DFT results

LDA gives orthorhombic manganese sulfide (MnS) [Cmc21, no. 36] a maximum local spin moment of 3.661 μ_B. In the lab, MnS (α, Fm-3m) shows an ordered moment of 5 μB (for Mn, 4.2 K).
LDA+U gives triclinic CuS2O7 [P-1, no. 2] a maximum local spin moment of 0.712 μ_B.
BEEF-vdW gives monoclinic MgCuF4 (magnesium copper fluoride) [P21/c, no. 14] a maximum local spin moment of 0.729 μ_B.
r²SCAN predicts that Ga substituting for Sn in a sheet of SnSe (1 in 18) has a maximum local spin moment of 0.230 μ_B.
HISS predicts that tetragonal Cu2MnI4 (copper manganese iodide) [I-42m, no. 121] (lattice parameters set to Cu2CoI4 values) has a maximum local spin moment of 4.672 μ_B.
LDA predicts that Cs2ReF6 [P-3m1] has a maximum local spin moment of 2.417 μ_B.
PBEsol gives trigonal RbMgCrCl6 (rubidium magnesium chromium chloride) [P312, no. 149] a maximum local spin moment of 2.825 μ_B.
HSE06 predicts that rhombohedral CrP2Se6 [R3, no. 146] (+3% biaxial strain in (0001), no Poisson relaxation) has a maximum local spin moment of 3.092 μ_B.